DFT results

formula  space group  functional  result
AsCuHf₂  P2₁/m, #11  DFT (r2SCAN)  interband ε2 at 3 eV 12; interband ε2 at 5 eV 11
Zr2BrCl3  P-6m2  r2SCAN+rVV10  E_hull 8 meV/atom; E_coh per atom 4.80 eV per atom; D_calc 4.57 g/cm^3